We ran r2SCAN+U on Fe1 Mg1 Mn1 O4 in P4$_{1}$22 and found that its opposite-spin valence band edge below the VBM is 1.07 eV and its energy of the other spin channel's band edge above the conduction band minimum is 2.13 eV.
We ran r2SCAN+U+rVV10 on O7 V2 W1 in P2$_{1}$/c and found that its formation energy per atom is -2.33 eV atom⁻¹.
We ran r²SCAN on Bi4 Ni3 Zr3 in I$\bar{4}$3d and found that its m$_{e}$* is 0.57 m0.
When Au1 Ca2 N1 Pt1 in P4/mmm is calculated with HSE, the single-crystal elastic constant C33 is 263.9 GPa, the single-crystal elastic constant C44 is 32.07 GPa, the Poisson's ratio (Voigt–Reuss–Hill average) is 0.284, the polycrystalline longitudinal elastic wave velocity v$_{l}$ is 4.031 km s⁻¹, the S-wave velocity of the polycrystalline material is 2.213 km s⁻¹ and the Debye temperature from elastic constants is 273.4 K.